Computed values

Q: What does DFT-r2SCAN give for WGa2 (Cmcm)?
A: The unit-cell volume is 180.8 Å³ and the number of atoms in the cell is 12.

Task: estimate the DFT-PBE result for L21 InTiPd2.
Answer: unit cell volume (16 atoms) 269.1 Å³

Q: What does DFT-r2SCAN give for K4NaNBr2 (R-3m, #166)?
A: The unit cell volume (hexagonal axes) is 741.6 Å³ and the number of atoms in the cell is 24.

Task: estimate the DFT (LDA) result for α-PbO2-type calcium chloride.
Answer: unit cell volume 306.0 Å³ and number of atoms in the cell 12

Q: What does DFT-r2SCAN give for La2HgCd2As4 (P3m1)?
A: The unit cell volume (Z = 1) is 245.3 Å³.

Task: estimate the AM05 result for Ag2SrGe2 (I4/mmm, #139).
Answer: cell volume (Z = 2) 208.8 Å³ and volume per atom 20.88 Å³

Task: estimate the MACE-MPA-0 (machine-learned potential) result for MnNiGa2 (Fm-3m).
Answer: volume of the conventional unit cell 214.2 Å³ and number of formula units Z 4

Q: What does r2SCAN+rVV10 give for bromine (C2/m, #12)?
A: The cell volume V (4 atoms) is 131.0 Å³.

Task: estimate the DFT-PBEsol result for Cu5Sc (F-43m, #216).
Answer: unit cell volume 311.5 Å³ and number of atoms in the cell 24

Q: What does DFT-PBEsol give for La2Gd2O3N (Pm, #6)?
A: The conventional cell volume is 124.2 Å³ and the number of atoms in the cell is 8.

Task: estimate the DFT-r2SCAN result for Na2RbBO3 (Pmmn, #59).
Answer: unit cell volume (14 atoms) 190.5 Å³ and volume per atom 13.61 Å³

Q: What does DFT-r2SCAN give for Cu2InYTe4 (P2/m, #10)?
A: The unit cell volume (8 atoms) is 225.5 Å³ and the volume per atom is 28.18 Å³.